Computed values

Crystal; Space group; Method; Colour parameter L*; CIELAB a*; b* value; C*ab
La4PdAgAu2; R-3m; r2SCAN; 78; -6; 11; 12
Lu2RuRh; Fm-3m; r2SCAN; 71; 9; 9; 13
Mn4Al11; P-1; r2SCAN; 77; 1; 0.00; 1
Zr3Zn; Pmma; r2SCAN; 80; 3; -1; 3
ScZr2; Cmcm; r2SCAN; 81; 1; 0.00; 1
TmRuB2; Pnma; r2SCAN; 77; -3; 10; 10
MgHf5Rh6; Immm; r2SCAN; 68; 9; 3; 9
ZrZn4; Fm-3m; r2SCAN; 78; 0.00; 4; 4
PdAu2Te4; Imma; r2SCAN+rVV10; 77; -1; 5; 5
YPt3Si; I4mm; r2SCAN; 78; 1; -1; 1
CaAuIn; P63/mmc; r2SCAN; 81; -2; 2; 3
Ba2Au6AlBi; R-3m; r2SCAN; 80; -3; 3; 4
HfTi2Ni9; P4/mmm; r2SCAN; 84; 3; 0.00; 3
Cs3AuPo; P63/m; r2SCAN+rVV10; 46; -5; -7; 9
YNi2Al; P63/mmc; r2SCAN; 79; -3; 4; 5
SrMnGa2Ge; P4/mmm; r2SCAN; 76; 3; -1; 3
HfZrRhCu; Amm2; r2SCAN; 77; 2; 4; 4
BaScMg4; F-43m; r2SCAN; 77; -6; -8; 10
Mg3Ag4; I4/mmm; r2SCAN; 87; 13; 2; 13
SnSe3; P21/m; r2SCAN+rVV10; 75; -2; -1; 2
Au6Ga2Al; P-62m; r2SCAN; 92; -1; 1; 2
ScTaRuIr; F-43m; r2SCAN; 74; 1; -1; 1
pyrochlore KOs2O6; -; r2SCAN; 60; 31; 12; 33
Zr2Ta3Fe; P63/mmc; r2SCAN; 81; -1; 6; 6